DFT results

A F substitutional on Se in monoclinic Cu₂HgSnSe₃S in Cm, no. 8 (under growth conditions most conducive to the defect, on the 2a site at (0.61, 0, 0.2)) was studied in r2SCAN with HSE06 band edges (remark: further charges may be stable), where its formation energy (E_F = E_g/2) equals 0.90 eV. Within r2SCAN with HSE06 band edges, a B substitutional on Sn in orthorhombic SrCaSn in Pnma, no. 62 (growth conditions giving the lowest defect formation energy) is found to have a formation energy (E_F = E_g/2) of 2.28 eV.